Calculated properties

With r²SCAN+rVV10, we obtain for Th2Ge2Te [I4/mmm] a volume of the conventional unit cell of 531.0 Å³ and a number of atoms in the cell of 20.

With r²SCAN+rVV10, we obtain for VNi2Si3 [P-4m2] a unit cell volume (6 atoms) of 78.80 Å³.

With MACE-MPA-0+D3(BJ) (machine-learned potential), we obtain for Hg2SeS [P1] a conventional cell volume of 301.4 Å³, a number of formula units Z of 3 and a volume per atom of 25.12 Å³.

Calculations on trigonal Mg4STe3 [P3m1] with PET-OMat-S (machine-learned potential) yield a unit cell volume of 251.2 Å³ and a number of formula units Z of 1.

Calculations on monoclinic Cu2CdSnSe3S [Cm] with HSE06+D3 yield a unit-cell volume (Z = 2) of 365.6 Å³ and a volume per atom of 22.85 Å³.

Calculations on tetragonal ordered InP0.5As0.5 [P-4m2] with PBE+D3 yield a cell volume V (4 atoms) of 110.5 Å³ and a volume per atom of 27.63 Å³.

With PBE+D3, we obtain for trigonal MgCdZnS3 [P3m1] a unit-cell volume of 134.1 Å³, a number of formula units Z of 1 and a volume per atom of 22.35 Å³.

Calculations on tetragonal CoPdP [P4/nmm] with HISS+SOC yield a unit cell volume of 71.89 Å³, a number of formula units Z of 2 and a volume per atom of 11.98 Å³.